r2SCAN meta-GGA predicts that UTeF (P-6m2) has an average Bader volume of U of 21.2 Å³, an average Bader volume of Te of 37.0 Å³ and an average Bader volume of F of 12.0 Å³.